Computed values

We ran r²SCAN+rVV10 shifted to the HSE06 gap on Sr₂OBr₂ (space group Ibam) and found that its long-wavelength refractive index is 1.80, its optical dielectric constant is 3.24, its real refractive index (589 nm) is 1.83, its Δn(λ → ∞) is 0.022, its Δn at 589 nm is 0.023 and its Abbe's number is 37.
We ran r²SCAN+rVV10 shifted to the HSE06 gap on Pd(NO₃)₂·2H₂O (space group P2₁/c) and found that its long-wavelength refractive index is 1.75, its optical dielectric constant is 3.05, its real refractive index (589 nm) is 1.78, its Δn(λ → ∞) is 0.218, its Δn at 589 nm is 0.239 and its Abbe's number is 31.
We ran r²SCAN+U shifted to the HSE06 gap on FrZnNiF₆ (space group Imma) and found that its long-wavelength refractive index is 1.68, its optical dielectric constant is 2.82, its real refractive index (589 nm) is 1.74, its Δn(λ → ∞) is 0.107, its Δn at 589 nm is 0.138 and its Abbe's number is 11.
When CaCu₂F₆ (space group C2/m) is calculated with r²SCAN shifted to the HSE06 gap, the long-wavelength refractive index is 1.49, the optical dielectric constant is 2.21, the real refractive index (589 nm) is 1.50, the Δn(λ → ∞) is 0.139, the Δn at 589 nm is 0.157 and the Abbe's number is 50.
When TlRu(PO₄)₂ (space group R-3) is calculated with r²SCAN shifted to the HSE06 gap, the long-wavelength refractive index is 2.33, the optical dielectric constant is 5.44, the real refractive index (589 nm) is 2.61, the Δn(λ → ∞) is 0.057, the Δn at 589 nm is 0.465 and the optical absorption edge at 1 μm⁻¹ (direct transitions only) is 1.40 eV.
We ran r²SCAN+rVV10 shifted to the HSE06 gap on CsLi₂TlCl₆ (space group Cm) and found that its long-wavelength refractive index is 1.75, its optical dielectric constant is 3.07, its real refractive index (589 nm) is 1.81, its Δn(λ → ∞) is 0.015, its Δn at 589 nm is 0.017 and its Abbe's number is 17.
We ran r²SCAN+U shifted to the HSE06 gap on U2Cm3O10 (space group Cm) and found that its long-wavelength refractive index is 2.40, its optical dielectric constant is 5.76, its real refractive index (589 nm) is 2.61, its Δn(λ → ∞) is 0.079, its Δn at 589 nm is 0.103 and its optical absorption edge at 1 μm⁻¹ (direct transitions only) is 2.43 eV.
When BaBeNpN3 (space group P-1) is calculated with r²SCAN shifted to the HSE06 gap, the long-wavelength refractive index is 2.47, the optical dielectric constant is 6.10, the real refractive index (589 nm) is 2.71, the Δn(λ → ∞) is 0.394, the Δn at 589 nm is 0.531 and the optical absorption edge at 1 μm⁻¹ (direct transitions only) is 2.33 eV.
When RbBiF₄ (space group Pmmn) is calculated with r²SCAN shifted to the HSE06 gap + SOC, the long-wavelength refractive index is 1.64, the optical dielectric constant is 2.68, the real refractive index (589 nm) is 1.66, the Δn(λ → ∞) is 0.022, the Δn at 589 nm is 0.027 and the Abbe's number is 37.
We ran r²SCAN+U shifted to the HSE06 gap on BaCaWF₇ (space group P2₁/c) and found that its long-wavelength refractive index is 1.59, its optical dielectric constant is 2.52, its real refractive index (589 nm) is 1.60, its Δn(λ → ∞) is 0.009, its Δn at 589 nm is 0.008 and its Abbe's number is 62.
We ran r²SCAN shifted to the HSE06 gap on RbCuGaF6 (space group C2) and found that its long-wavelength refractive index is 1.38, its optical dielectric constant is 1.92, its real refractive index (589 nm) is 1.39, its Δn(λ → ∞) is 0.035, its Δn at 589 nm is 0.037 and its Abbe's number is 96.
When FePa₂GeO₈ (space group Cmmm) is calculated with r²SCAN+U shifted to the HSE06 gap, the long-wavelength refractive index is 2.13, the optical dielectric constant is 4.52, the real refractive index (589 nm) is 2.19, the Δn(λ → ∞) is 0.141, the Δn at 589 nm is 0.154 and the Abbe's number is 24.
When LiLaSe₂ (space group R-3m) is calculated with r²SCAN+rVV10 shifted to the HSE06 gap, the long-wavelength refractive index is 2.47, the optical dielectric constant is 6.10, the real refractive index (589 nm) is 2.66, the Δn(λ → ∞) is 0.089, the Δn at 589 nm is 0.099 and the optical absorption edge at 1 μm⁻¹ (direct transitions only) is 3.21 eV.
When Rb₂NaNpS₄ (space group P2/m) is calculated with r²SCAN+rVV10 shifted to the HSE06 gap, the long-wavelength refractive index is 2.30, the optical dielectric constant is 5.27, the real refractive index (589 nm) is 3.45, the Δn(λ → ∞) is 0.348, the Δn at 589 nm is 2.555 and the optical absorption edge at 1 μm⁻¹ (direct transitions only) is 1.87 eV.
We ran r²SCAN shifted to the HSE06 gap on YRhO₃ (space group Cmcm) and found that its long-wavelength refractive index is 2.41, its optical dielectric constant is 5.82, its real refractive index (589 nm) is 2.51, its Δn(λ → ∞) is 0.116, its Δn at 589 nm is 0.134 and its Abbe's number is 18.
We ran r²SCAN+rVV10 shifted to the HSE06 gap on Ba₂CdTe₃ (space group Pnma) and found that its long-wavelength refractive index is 2.56, its optical dielectric constant is 6.54, its real refractive index (589 nm) is 2.83, its Δn(λ → ∞) is 0.007, its Δn at 589 nm is 0.009 and its optical absorption edge at 1 μm⁻¹ (direct transitions only) is 2.37 eV.